First-principles data

With r²SCAN+rVV10, we obtain for the CdSnAs₂ (101) (I4̄2d)/AgInSe₂ (101) (I4̄2d) heterojunction, lattice match 2 (remark: this method missed its lab check) a valence band offset ΔEv (positive if lower in AgInSe₂) of 0.72 eV and a conduction band offset ΔEc (positive if lower in AgInSe₂) of 0.38 eV.